DFT results

Calculations on SrRuO3 (SRO) (Cmcm) with r²SCAN yield a crystal density of 6.09 g/cm3, a decomposition energy (negative if stable) of 106 meV atom⁻¹ and an energy of cohesion of 5.27 eV/atom. In experiments on SrRuO3 (orthorhombic, Pnma), the density is 6.484 g/cm³.
Calculations on SnTi2Sc (Cmcm) with r²SCAN yield a crystal density of 5.25 g/cm3, a decomposition energy (negative if stable) of -4 meV atom⁻¹, an energy of cohesion of 4.61 eV/atom and a DOS at the Fermi level of 0.63 per eV per atom.
Calculations on amorphous In48Ga32Sn20 oxide with r2SCAN+rVV10 (remark: a learned potential made the glass) yield a volumetric mass density of 6.41 g/cm3.
Calculations on CrTlP2O7 (P21/c) with r2SCAN+U yield a crystal density of 4.86 g/cm3 and a decomposition energy (negative if stable) of -54 meV atom⁻¹.